r2SCAN predicts that CaMgTaN3 (space group C2) has a directionally averaged hole effective mass (harmonic mean) of 0.568 m0.
r2SCAN gives CGaMnMo (space group P63mc, no. 186) a mean atomic volume of 12.3 Å^3/atom.
r2SCAN predicts that AlIr2LaZr (space group I-4m2, no. 119) has an enthalpy of formation of -0.92 eV/atom.
r2SCAN predicts that Cs2LiO4V (space group Cmc21, no. 36) (at 300 K) has a median free path of the heat carriers of 11 nm, a median group speed of heat-conducting phonon modes of 1.7 km/s and a median τ_ph (heat carriers) of 5.6 ps.
r²SCAN+rVV10 gives In2Ga2SiTe4 (space group C2) an enthalpy of formation of -0.33 eV/atom.
r²SCAN+rVV10 predicts that Bi2La6Sb3Se (space group C2/m, no. 12) has a plasma energy of 2.59 eV, a root-mean-square Fermi velocity of 6.24 ×10⁵ m/s, a ρλ of 47.0 ×10⁻¹⁶ Ω m², a min. plasma freq. of 2.28 eV, a maximum Drude plasma frequency of 2.80 eV and a ρ_0λ along the best axis of 40.7 ×10⁻¹⁶ Ω m².
r²SCAN+U gives dysprosium orthochromite (space group Pnma, no. 62) a root-mean-square displacement of Dy along one axis at 298 K of 0.062 Å, a root-mean-square displacement of Cr along one axis at 298 K of 0.052 Å and a root-mean-square displacement of O along one axis at 298 K of 0.070 Å.
r²SCAN shifted to the HSE06 gap gives MgO8Te3 (space group C2/c, no. 15) an index of refraction for b-polarized light (589 nm) of 2.14, a principal index of refraction at λ = 589 nm with vibration direction 17° from c of 2.22 and a RI at 589 nm (vibration direction 43° from a) of 2.34.